Mo2Fe (#69) was studied in PBE, where its unit cell volume equals 173.1 Å³, its number of formula units Z equals 4 and its volume per atom equals 14.42 Å³.

Within LDA, vacancy-ordered double perovskite Cs2SnBr6 (Fm-3m) is found to have a volume of the conventional unit cell of 1165 Å³ and a number of atoms in the cell of 36.

NiWSiO6 (#4) was studied in r²SCAN+U, where its volume of the conventional unit cell (Z = 4) equals 411.5 Å³ and its volume per atom equals 11.43 Å³.

Within r2SCAN, Zr7In3N2 (Cmmm) is found to have a volume of the unit cell of 457.7 Å³ and a number of formula units Z of 2.

Within rev-vdW-DF2, SnO2 (stannic oxide) (#164) is found to have a cell volume V of 40.84 Å³, a number of formula units Z of 1 and a volume per atom of 13.61 Å³.

CaZnP (#12) was studied in PBEsol, where its cell volume V (12 atoms) equals 246.4 Å³ and its volume per atom equals 20.54 Å³.

Pd3Pb (#221) was studied in PBE, where its unit cell volume (Z = 1) equals 70.38 Å³.

Within r²SCAN+rVV10, La3AgO (#63) is found to have a unit cell volume of 505.4 Å³ and a number of atoms in the cell of 20.

Na3Tb2YTe6 (#12) was studied in r²SCAN+rVV10, where its volume of the conventional unit cell equals 747.6 Å³ and its number of formula units Z equals 2.

CdI2-type hafnium disulphide was studied in PET-OMat-S+D3(BJ) (machine-learned potential), where its conventional cell volume equals 64.49 Å³ and its number of formula units Z equals 1.

Within PET-OMat-S (machine-learned potential), Hf4AlN3 (#194) is found to have a unit cell volume (Z = 2) of 220.1 Å³.

Within r²SCAN+D4, LiAg2Ga3O6 (#12) is found to have a cell volume (24 atoms) of 276.5 Å³.